First-principles data

ordered Hf₀.₂₅Ti₀.₇₅O₂ (P2/m) by r2SCAN meta-GGA → E_form -3.40 eV/atom
NaBaLaCl6 (P3), on the lattice of NaBaLaBr6 by HSE06 hybrid DFT → average nearest-neighbor distance 3.044 Å, mean first-shell distance at the Cl site 3.436 Å
NiSi2P3 (Imm2) by r2SCAN meta-GGA → nickel electric field gradient (V_zz) -6.49 ×10²¹ V/m², asymmetry parameter of the electric field gradient at Ni 0.97, magnitude of C_Q(Ni) 25.4 MHz, highest-frequency Ni NQR line 14.6 MHz, silicon electric field gradient (V_zz) -1.17 ×10²¹ V/m², asymmetry parameter of the electric field gradient at Si 0.16
Sc₄RhCu₂Ag (R-3m) by r2SCAN meta-GGA → reflectance (λ = 450 nm) 31 %, reflectance (λ = 550 nm) 36 %, reflectance (λ = 633 nm) 52 %, reflectance (λ = 650 nm) 54 %
Mg₃BN₃ (magnesium boron nitride) (P4/mmm), uniaxial [001] strain of -2.4% by r2SCAN meta-GGA → lowest optical phonon frequency at Γ (imaginary shown as negative) 151.1 cm-1, directionally averaged lattice thermal conductivity κ_L at 300 K 16.14 W/mK, lattice thermal conductivity perpendicular to the c axis at 300 K 19.61 W/mK, direction-averaged lattice contribution to the thermal conductivity at 300 K with every element isotopically pure 16.70 W/mK
Sc₂O₃ (scandium oxide) (R-3c) by r2SCAN meta-GGA → mean on-site interatomic force constant (IFC) for Sc 257 N/m, mean on-site interatomic force constant (IFC) for O 186 N/m
AgGeTeO₆ (C2/c) by r²SCAN and HSE06 → wavenumber of the most intense infrared band 550 cm-1, IR intensity of the most intense mode 1396 km/mol, total IR intensity 6346 km/mol, highest LO frequency of the IR-active modes 732 cm-1
Cu₂SnTe₃ (Imm2) by r²SCAN+rVV10 → nearest-neighbour bond length d(Cu–Te) 2.55 Å, nearest-neighbour bond length d(Sn–Te) 2.78 Å
Th2Pd (I4/mcm) by PBEsol + spin-orbit coupling → phonon energy at 50% accumulation of the 77 K electrical resistivity 8.5 meV
Mg₃PtAl₃Ge₂ (P-62m) by r2SCAN meta-GGA → B_0 89 GPa
Bi₈Se₃ (R-3m) by r²SCAN+D4 → volumetric mass density 8.81 g/cm3, energy above the convex hull of competing phases 8 meV atom⁻¹, Fermi-level density of states 0.06 per eV per atom
KInZrF₆ (P-31c) by r2SCAN meta-GGA → energy above the convex hull 87 meV atom⁻¹, cohesive energy (E_coh) 4.90 eV/atom, volumetric mass density 3.50 g/cm3